Computed values

| formula | space group | theory | elastic tensor component C44 [GPa] | Hill-averaged Poisson ratio | longitudinal wave velocity of the polycrystalline aggregate [km/s] | S-wave velocity of the polycrystalline material [km/s] | elastic Debye temperature θD [K] |
|---|---|---|---|---|---|---|---|
| SrScAu2Ga2 | P-3m1 | MACE-MPA-0 (machine-learned potential) | 25.33 | 0.283 | 3.507 | 1.930 | 228.0 |